Computed values

Experiment gives Zn0.5Fe2.5O4 (alloy, spinel, Fd-3m) a saturation moment per atom of 0.829 μB. At the r²SCAN+U level, ZnFe5O8 [Pmma, #51] shows a magnetic moment per atom of 1.14 Bohr magnetons per atom.